Simulation summary

HSE gives a pair made of a vacancy on the oxygen sublattice and a germanium substitutional on lanthanum in hexagonal lanthanum sesquioxide (space group P-3m1, trigonal) a complex binding energy (Ge(La)^{+} + V(O)^{2+} → (Ge(La)–V(O))^{3+}, positive means attraction) of 0.40 eV, a complex binding energy (Ge(La)^{-} + V(O)^{2+} → (Ge(La)–V(O))^{+}, positive means attraction) of 1.44 eV, a complex binding energy (Ge(La)^{-} + V(O)^{0} → (Ge(La)–V(O))^{-}, positive means attraction) of 1.11 eV and a complex binding energy (Ge(La)^{3-} + V(O)^{0} → (Ge(La)–V(O))^{3-}, positive means attraction) of 1.51 eV.

HSE gives VCsCl6 (space group F-43m, cubic) (remark: doubtful: two programs disagree under PBEsol) an average volume per atom of 35.3 Å^3/atom.